Simulation summary

* ordered W₀.₇₅Mo₀.₂₅Se₁.₅S₀.₅ (P3m1), at T = 300 K: r2SCAN+rVV10 cubic anharmonic force as a percentage of the harmonic force at classical thermal displacements 12, four-phonon share of heat-carrying phonon scattering in per cent 2, percent of lattice heat conduction due to interband phonon tunneling 0.00
* dibarium trisilicate (P2₁/c), at T = 300 K: DFT (r2SCAN) cubic anharmonic force as a percentage of the harmonic force at classical thermal displacements 14, four-phonon share of heat-carrying phonon scattering in per cent 14, percent of lattice heat conduction due to interband phonon tunneling 26
* Hf₂ZrNi₄Sb₄ (hafnium zirconium nickel antimonide) (I4̄2m), at T = 600 K: DFT (r2SCAN) cubic anharmonic force as a percentage of the harmonic force at classical thermal displacements 19, four-phonon share of heat-carrying phonon scattering in per cent 5, percent of lattice heat conduction due to interband phonon tunneling 5
* Ca₄PdO₆ (calcium palladium oxide) (R3̄c), at T = 300 K: DFT (r2SCAN) cubic anharmonic force as a percentage of the harmonic force at classical thermal displacements 15, four-phonon share of heat-carrying phonon scattering in per cent 10, percent of lattice heat conduction due to interband phonon tunneling 14
* Mg₂Ga₂S₅ (magnesium gallium sulfide) (P3̄m1), at T = 600 K: r2SCAN+rVV10 cubic anharmonic force as a percentage of the harmonic force at classical thermal displacements 26, four-phonon share of heat-carrying phonon scattering in per cent 14, percent of lattice heat conduction due to interband phonon tunneling 6
* CaMn₂PN (Cmcm), at T = 300 K: DFT (r2SCAN) cubic anharmonic force as a percentage of the harmonic force at classical thermal displacements 17, four-phonon share of heat-carrying phonon scattering in per cent 4, percent of lattice heat conduction due to interband phonon tunneling 2
* monoclinic iron(III) arsenate, at T = 600 K: r2SCAN+U cubic anharmonic force as a percentage of the harmonic force at classical thermal displacements 22, four-phonon share of heat-carrying phonon scattering in per cent 26, percent of lattice heat conduction due to interband phonon tunneling 30
* Y₂NiRhO₆ (yttrium nickel rhodium oxide) (P2₁/c), at T = 300 K: r2SCAN+U cubic anharmonic force as a percentage of the harmonic force at classical thermal displacements 16, four-phonon share of heat-carrying phonon scattering in per cent 10, percent of lattice heat conduction due to interband phonon tunneling 7
* ZnBeSe₂ (zinc beryllium selenide) (Cm), at T = 600 K: DFT (r2SCAN) cubic anharmonic force as a percentage of the harmonic force at classical thermal displacements 26, four-phonon share of heat-carrying phonon scattering in per cent 15, percent of lattice heat conduction due to interband phonon tunneling 2
* Ca₂YW₂O₈(AsO₄) (I4₁/a), at T = 600 K: DFT (r2SCAN) cubic anharmonic force as a percentage of the harmonic force at classical thermal displacements 20, four-phonon share of heat-carrying phonon scattering in per cent 14, percent of lattice heat conduction due to interband phonon tunneling 45
* calcium tellurite (P2₁), at T = 300 K: DFT (r2SCAN) cubic anharmonic force as a percentage of the harmonic force at classical thermal displacements 17, four-phonon share of heat-carrying phonon scattering in per cent 15, percent of lattice heat conduction due to interband phonon tunneling 39
* strontium metagermanate (C2/c), at T = 300 K: DFT (r2SCAN) cubic anharmonic force as a percentage of the harmonic force at classical thermal displacements 16, four-phonon share of heat-carrying phonon scattering in per cent 12, percent of lattice heat conduction due to interband phonon tunneling 21
* CaYCuTeS₂ (Cmcm), at T = 300 K: DFT (r2SCAN) cubic anharmonic force as a percentage of the harmonic force at classical thermal displacements 21, four-phonon share of heat-carrying phonon scattering in per cent 8, percent of lattice heat conduction due to interband phonon tunneling 5
* W-Ru compound WRu₇ (P6̄m2), at T = 600 K: DFT (r2SCAN) cubic anharmonic force as a percentage of the harmonic force at classical thermal displacements 17, four-phonon share of heat-carrying phonon scattering in per cent 22, percent of lattice heat conduction due to interband phonon tunneling 2
* MnPd₂O₆ (manganese palladium oxide) (P3̄1m), at T = 300 K: r2SCAN+rVV10 cubic anharmonic force as a percentage of the harmonic force at classical thermal displacements 13, four-phonon share of heat-carrying phonon scattering in per cent 3, percent of lattice heat conduction due to interband phonon tunneling 1
* Ca₂ZnP₂ (calcium zinc phosphide) (Cmc2₁), at T = 600 K: DFT (r2SCAN) cubic anharmonic force as a percentage of the harmonic force at classical thermal displacements 25, four-phonon share of heat-carrying phonon scattering in per cent 12, percent of lattice heat conduction due to interband phonon tunneling 18
* monoclinic libethenite (dicopper hydroxide phosphate), at T = 300 K: DFT (r2SCAN) cubic anharmonic force as a percentage of the harmonic force at classical thermal displacements 16
* Ca2CuO2Br2 (I4/mmm), at 300 K: r2SCAN+rVV10 cubic anharmonic force as a percentage of the harmonic force at classical thermal displacements 17, four-phonon share of heat-carrying phonon scattering in per cent 8, percent of lattice heat conduction due to interband phonon tunneling 6
* half-Heusler TiIrSb, at T = 300 K: DFT (r2SCAN) cubic anharmonic force as a percentage of the harmonic force at classical thermal displacements 14, four-phonon share of heat-carrying phonon scattering in per cent 4, percent of lattice heat conduction due to interband phonon tunneling 0.00
* Sr₉Cu₂Zn₄O₁₄ (strontium copper zinc oxide) (C2/m), at T = 300 K: DFT (r2SCAN) cubic anharmonic force as a percentage of the harmonic force at classical thermal displacements 20, four-phonon share of heat-carrying phonon scattering in per cent 6, percent of lattice heat conduction due to interband phonon tunneling 14
* BiCuSe₂ (bismuth copper selenide) (Pnma), at T = 300 K: r2SCAN+rVV10 cubic anharmonic force as a percentage of the harmonic force at classical thermal displacements 23, four-phonon share of heat-carrying phonon scattering in per cent 17, percent of lattice heat conduction due to interband phonon tunneling 6
* AgInGeSe₄ (I4̄), at T = 600 K: r2SCAN+rVV10 cubic anharmonic force as a percentage of the harmonic force at classical thermal displacements 28, four-phonon share of heat-carrying phonon scattering in per cent 24, percent of lattice heat conduction due to interband phonon tunneling 9
* Cr4GeS8 (F-43m), at 600 K: DFT (r2SCAN) cubic anharmonic force as a percentage of the harmonic force at classical thermal displacements 23, four-phonon share of heat-carrying phonon scattering in per cent 5, percent of lattice heat conduction due to interband phonon tunneling 4
* BaTiTeO₆ (P312), at T = 300 K: DFT (r2SCAN) cubic anharmonic force as a percentage of the harmonic force at classical thermal displacements 14, four-phonon share of heat-carrying phonon scattering in per cent 7, percent of lattice heat conduction due to interband phonon tunneling 3